Simulation summary

Task: estimate the r2SCAN result for W2Ga5 [P4/mbm].
Answer: 298 K rms displacement ⟨u_c²⟩^(1/2) of tungsten atoms 0.065 Å, root-mean-square displacement of tungsten perpendicular to the c axis at 298 K 0.060 Å, 298 K rms displacement ⟨u_c²⟩^(1/2) of gallium atoms 0.081 Å and root-mean-square displacement of gallium perpendicular to the c axis at 298 K 0.090 Å